revTPSS gives Al3P2As [P3m1, trigonal] a unit cell volume of 128.1 Å³ and a number of atoms in the cell of 6.

PBEsol predicts that fcc metallic lithium has a unit cell volume of 80.42 Å³ and a number of atoms in the cell of 4.

r²SCAN gives Lu3O3(BO3) [Pnma, orthorhombic] a unit cell volume of 483.2 Å³ and a number of atoms in the cell of 40.

PBEsol gives strontium yttrium niobate (Sr2YNbO6) [C2/m, monoclinic] a unit cell volume of 278.6 Å³, a number of atoms in the cell of 20 and a volume per atom of 13.93 Å³.

SG4 gives C49 HfSi2 [Cmcm] a unit cell volume (Z = 4) of 190.1 Å³ and a volume per atom of 15.84 Å³.

r²SCAN gives GeSi2O6 [C2, monoclinic] a unit cell volume (Z = 2) of 232.4 Å³.

r2SCAN+rVV10 gives LiAlTe2 [R3] a unit cell volume (hexagonal axes, Z = 9) of 1267 Å³.

HSE06 predicts that LiGaSe2 [I-42d] has a unit cell volume (Z = 4) of 374.6 Å³.

r²SCAN gives AgB3O5 [Pna21, orthorhombic] a unit cell volume of 333.4 Å³ and a number of formula units Z of 4.

r2SCAN+rVV10 gives the neodymium tantalum oxide NdTa3O9 [P21/m, monoclinic] a unit cell volume (Z = 2) of 331.2 Å³.

LDA predicts that alpha-NiS [P63/mmc] has a unit cell volume (Z = 2) of 49.98 Å³.

PBEsol predicts that the Pd-Ni compound PdNi2 [C2/c, monoclinic] has a unit cell volume (Z = 4) of 142.8 Å³.

LDA gives the calcium cerium copper oxide CaCeCuO4 [Aem2, orthorhombic] a unit cell volume of 333.1 Å³ and a number of atoms in the cell of 28.

HSEsol predicts that Ba16CuAl6TaSb8S40 [Cm, monoclinic] has a unit cell volume of 3789 Å³, a number of atoms in the cell of 144 and a volume per atom of 26.31 Å³.

r²SCAN predicts that the Sc-Nb-Ru compound ScNbRu2 [P4/mmm, tetragonal] has a unit cell volume of 63.72 Å³ and a number of formula units Z of 1.

PBEsol predicts that the Ga-Sn compound Ga4Sn [C2/m, monoclinic] has a unit cell volume of 206.5 Å³ and a number of formula units Z of 2.

r²SCAN gives the scandium rhodium germanide Sc2Rh3Ge5 [C2/c, monoclinic] a unit cell volume (Z = 4) of 674.8 Å³.

r²SCAN predicts that ScAsS3 [R3c, rhombohedral] has a unit cell volume (hexagonal axes, Z = 6) of 725.5 Å³ and a volume per atom of 24.18 Å³.

PET-OMat-S (machine-learned potential) predicts that the V-Mn-Ir-Ru compound V2MnIr2Ru [I4mm, tetragonal] has a unit cell volume of 337.1 Å³, a number of atoms in the cell of 24 and a volume per atom of 14.05 Å³.

r2SCAN+rVV10 gives O3-NaTiO2 [R-3m, rhombohedral] a unit cell volume (hexagonal axes, 12 atoms) of 126.1 Å³.

HSE06 gives RbLiMg3O4 [Cm] a unit cell volume (Z = 2) of 228.3 Å³ and a volume per atom of 12.68 Å³.

r²SCAN gives Ba8Sr3CaN4Bi4 [I4/mmm] a unit cell volume (40 atoms) of 1279 Å³.

PBEsol predicts that ordered CdS0.75Te0.25 [C2/c, monoclinic] has a unit cell volume of 693.1 Å³ and a number of atoms in the cell of 32.

PBEsol gives AlGaO3 [R-3] a unit cell volume (hexagonal axes, Z = 6) of 278.3 Å³.